Computed values

FeRu2Rh (I-4m2, no. 119)
functional: PBEsol+DMFT
remark: not the ground state
electronic heat capacity coefficient γ: 24.800 mJ/(mol K²)

TaFe4In (F-43m, no. 216)
functional: r2SCAN
energy above hull: 36 meV/atom
cohesive energy: 4.84 eV/atom
states at Fermi level: 0.38 per eV per atom
unenhanced Sommerfeld coefficient: 5.40 mJ/(mol K²)
density: 10.42 g/cm³
formation energy with spin-orbit coupling: -0.008 eV/atom

ZnRhSnS4 (Imma, no. 74)
functional: r2SCAN
energy above hull: 89 meV/atom
cohesive energy: 3.74 eV/atom
states at Fermi level: 0.28 per eV per atom
unenhanced Sommerfeld coefficient: 4.62 mJ/(mol K²)
density: 5.03 g/cm³
formation energy with spin-orbit coupling: -0.594 eV/atom

BiSbTe2 (P3m1, no. 156)
functional: r²SCAN+rVV10
energy above hull: 51 meV/atom
cohesive energy: 2.73 eV/atom
states at Fermi level: 0.006 per eV per atom
unenhanced Sommerfeld coefficient: 0.060 mJ/(mol K²)
density: 7.08 g/cm³
formation energy with spin-orbit coupling: -0.106 eV/atom

WCrP (Pnma)
functional: r2SCAN
energy above hull: 136 meV/atom
cohesive energy: 5.19 eV/atom
states at Fermi level: 0.56 per eV per atom
unenhanced Sommerfeld coefficient: 3.96 mJ/(mol K²)
density: 11.56 g/cm³
formation energy with spin-orbit coupling: -0.228 eV/atom

MoRu12 (Im-3), on the lattice of MoAl12
functional: PBEsol+DMFT
electronic heat capacity coefficient γ: 60.94 mJ/(mol K²)

bismuth oxyselenide (Bi2O2Se) (C2/c, no. 15)
functional: r²SCAN+rVV10
isochoric heat capacity (50 K): 46.5 J/(mol K)
isochoric heat capacity (100 K): 75.0 J/(mol K)
isochoric heat capacity (200 K): 102.0 J/(mol K)
isochoric heat capacity (298 K): 113.0 J/(mol K)
isochoric heat capacity (600 K): 121.5 J/(mol K)
isochoric heat capacity (1000 K): 123.5 J/(mol K)

Cu2HgSnSe2S2 (Fmm2, no. 42)
functional: r2SCAN
isochoric heat capacity (50 K): 76.8 J/(mol K)
isochoric heat capacity (100 K): 134.4 J/(mol K)
isochoric heat capacity (200 K): 176.8 J/(mol K)
isochoric heat capacity (298 K): 188.0 J/(mol K)
isochoric heat capacity (600 K): 196.8 J/(mol K)
isochoric heat capacity (1000 K): 198.4 J/(mol K)

NdNi2P2 (I4/mmm, no. 139)
functional: r2SCAN
energy above hull: 0.0 meV/atom
states at Fermi level: 0.34 per eV per atom
unenhanced Sommerfeld coefficient: 4.00 mJ/(mol K²)
density: 7.28 g/cm³

La2CoAgGa (P21/m, no. 11)
functional: r2SCAN
energy above hull: 89 meV/atom
cohesive energy: 3.95 eV/atom
states at Fermi level: 0.76 per eV per atom
unenhanced Sommerfeld coefficient: 9.00 mJ/(mol K²)
density: 6.98 g/cm³

Ca2LaAgF8 (I4/mmm)
functional: r2SCAN
vibrational entropy (50 K): 24 J/(mol K)
vibrational entropy (100 K): 90 J/(mol K)
vibrational entropy (200 K): 224 J/(mol K)
vibrational entropy (298 K): 325 J/(mol K)
vibrational entropy (600 K): 523 J/(mol K)
vibrational entropy (1000 K): 673 J/(mol K)

Sn5AsSe4 (I4/m, no. 87)
functional: r²SCAN+rVV10
energy above hull: 50 meV/atom
cohesive energy: 3.47 eV/atom
states at Fermi level: 0.30 per eV per atom
unenhanced Sommerfeld coefficient: 7.0 mJ/(mol K²)
density: 6.29 g/cm³
formation energy with spin-orbit coupling: -0.342 eV/atom

GaVO4 (Cc)
functional: a learned potential, harmonic, on a structure that the potential relaxed and DFT didn't
ratio of the lowest phonon gap's upper edge to its lower (1 if there is no gap) by a learned potential: 1.05
zero-point energy by a learned potential: 76.8 meV per atom
vibrational entropy at 298 K by a learned potential: 126.0 J/(mol K)

TiAlC2 (P4/mmm)
functional: PBEsol
entropy at 298.15 K: 60.28 J/(mol K)

TiAgInSn (Pmmm, no. 47)
functional: PBEsol+DMFT
electronic heat capacity coefficient γ: 5.988 mJ/(mol K²)

Rh2Ni2Mg3In (Fmmm, no. 69)
functional: PBEsol+DMFT
electronic heat capacity coefficient γ: 5.368 mJ/(mol K²)

HfPd6In5 (Cmmm, no. 65)
functional: r2SCAN
energy above hull: 37 meV/atom
cohesive energy: 4.20 eV/atom
states at Fermi level: 0.32 per eV per atom
unenhanced Sommerfeld coefficient: 9.0 mJ/(mol K²)
density: 10.98 g/cm³
formation energy with spin-orbit coupling: -0.615 eV/atom

Ca2Ag3Zn5 (P-4m2)
functional: r2SCAN
energy above hull: 60 meV/atom
cohesive energy: 2.21 eV/atom
states at Fermi level: 0.40 per eV per atom
unenhanced Sommerfeld coefficient: 9.4 mJ/(mol K²)
density: 6.17 g/cm³

amorphous Si56La30Mg8K6 oxide
functional: r²SCAN+rVV10
remark: a learned potential made the glass
vibrational entropy at 300 K: 2.24 k_B per atom
zero-point energy: 84.4 meV/atom

FeIr6Cu (P4/mmm), on the lattice of FePt6Cu
functional: PBEsol+DMFT
electronic heat capacity coefficient γ: 33.496 mJ/(mol K²)

Hf4InSiC2 (P-6m2)
functional: r2SCAN
energy above hull: 90 meV/atom
cohesive energy: 6.79 eV/atom
states at Fermi level: 0.34 per eV per atom
unenhanced Sommerfeld coefficient: 6.40 mJ/(mol K²)
density: 11.07 g/cm³
formation energy with spin-orbit coupling: -0.828 eV/atom

Sr2P2S6 (P21/c)
functional: r2SCAN
vibrational entropy (50 K): 33 J/(mol K)
vibrational entropy (100 K): 99 J/(mol K)
vibrational entropy (200 K): 210 J/(mol K)
vibrational entropy (298 K): 291 J/(mol K)
vibrational entropy (600 K): 451 J/(mol K)
vibrational entropy (1000 K): 575 J/(mol K)

CaAg3 (R-3m, no. 166)
functional: r2SCAN
energy above hull: 15 meV/atom
cohesive energy: 2.89 eV/atom
states at Fermi level: 0.33 per eV per atom
unenhanced Sommerfeld coefficient: 3.08 mJ/(mol K²)
density: 7.09 g/cm³

Cu5Zn8 with 2 of 10 Cu atoms replaced by Pt
functional: r2SCAN
volume change on forming from the elements: -2.49 %
heat of formation: -0.206 eV/atom
energy above competing phases: 0.0049 eV/atom

BaMnAsO6 (P312, no. 149)
functional: r²SCAN+U
energy above hull: 121 meV/atom
states at Fermi level: 0.14 per eV per atom
unenhanced Sommerfeld coefficient: 3.06 mJ/(mol K²)
density: 4.90 g/cm³

PbVO2H (P4/mmm)
functional: PBEsol+DMFT
remark: not the ground state
electronic heat capacity coefficient γ: 29.890 mJ/(mol K²)

Al2TiO5 (Cmc21)
functional: r2SCAN
vibrational entropy (50 K): 3.2 J/(mol K)
vibrational entropy (100 K): 16.8 J/(mol K)
vibrational entropy (200 K): 61.6 J/(mol K)
vibrational entropy (298 K): 108.0 J/(mol K)
vibrational entropy (600 K): 220.0 J/(mol K)
vibrational entropy (1000 K): 315.2 J/(mol K)
experimental value: Al2TiO5 (Cmcm): standard entropy = 109.62 J/(mol K) (298 K)

CoBiS (Pmn21, no. 31), ε_biax = +2.25% in the (010) plane
functional: PBEsol+DMFT
electronic heat capacity coefficient γ: 2.706 mJ/(mol K²)

Hg2SnSiAs4 (I-4, no. 82)
functional: r²SCAN+rVV10
vibrational entropy (50 K): 67.2 J/(mol K)
vibrational entropy (100 K): 139.2 J/(mol K)
vibrational entropy (200 K): 247.2 J/(mol K)
vibrational entropy (298 K): 319.2 J/(mol K)
vibrational entropy (600 K): 453.6 J/(mol K)
vibrational entropy (1000 K): 554.4 J/(mol K)

Ca4Mg3Cu2 (C2/m, no. 12)
functional: r2SCAN
energy above hull: 42 meV/atom
cohesive energy: 2.43 eV/atom
states at Fermi level: 0.64 per eV per atom
unenhanced Sommerfeld coefficient: 13.59 mJ/(mol K²)
density: 2.37 g/cm³

Na2PtSe2 (Cmc21, no. 36)
functional: r2SCAN
isochoric heat capacity (50 K): 46.0 J/(mol K)
isochoric heat capacity (100 K): 89.0 J/(mol K)
isochoric heat capacity (200 K): 113.5 J/(mol K)
isochoric heat capacity (298 K): 119.5 J/(mol K)
isochoric heat capacity (600 K): 123.5 J/(mol K)
isochoric heat capacity (1000 K): 124.0 J/(mol K)

AgGa4Bi (C2/m, no. 12)
functional: r2SCAN
energy above hull: 116 meV/atom
cohesive energy: 2.65 eV/atom
states at Fermi level: 0.29 per eV per atom
unenhanced Sommerfeld coefficient: 4.14 mJ/(mol K²)
density: 7.81 g/cm³
formation energy with spin-orbit coupling: 0.114 eV/atom